First-principles data

Within GGA-PBE, LiB₄N₄ in No. 187 is found to have a cell volume of 79.56 Å³, a number of atoms in the cell of 9 and a volume per atom of 8.840 Å³.

Within HSE, Sn₂Pd in No. 58 is found to have a cell volume (Z = 2) of 134.4 Å³ and a volume per atom of 22.40 Å³.

Mo₄Se₅S₃ in No. 8 was studied in r²SCAN+D3(BJ), where its unit cell volume equals 469.4 Å³ and its number of atoms in the cell equals 24.

InO₃H₃ in No. 148 was studied in optB88-vdW, where its volume of the unit cell (hexagonal axes, Z = 12) equals 772.8 Å³.

Within r²SCAN, La6MgAg in I4/mmm is found to have a unit-cell volume of 546.9 Å³ and a number of atoms in the cell of 16.

PtMnYP₂ in No. 119 was studied in MACE-MPA-0 (machine-learned potential), where its cell volume equals 154.4 Å³ and its number of atoms in the cell equals 10.

Within GGA-PBE, GaIn₃P₄ in No. 215 is found to have a volume of the conventional unit cell of 199.6 Å³, a number of formula units Z of 1 and a volume per atom of 24.95 Å³.

Within GGA-PBEsol, Cu₂MgTe₂ in No. 166 is found to have a volume of the unit cell (hexagonal axes, Z = 3) of 322.1 Å³ and a volume per atom of 21.47 Å³.